Simulation summary

HSE06 with spin–orbit coupling predicts that In0.0625Ga0.9375N/Al0.25Ga0.75N on GaN(0001) has a band offset CBM(second layer) − CBM(first layer) of 0.461 eV, a calculated Eg(first layer) of 2.962 eV and a calculated Eg(second layer) of 3.683 eV. HSE06 with spin–orbit coupling gives GaSb/Cd0.9375Mg0.0625S0.4375Se0.5625 on GaSb(110) (remark: this method failed a lab check: barrier for electrons) a band offset CBM(second layer) − CBM(first layer) of -0.636 eV.